Simulation summary

KCuFeO2F2 in P4/nmm, couplings: orders-hse06, transition: Néel, kelvin: 300 by HSE06 fit to orders, Monte Carlo (remark: classical, and 367 K with the quantum factor) → Néel temperature from HSE06 energy mapping 176 K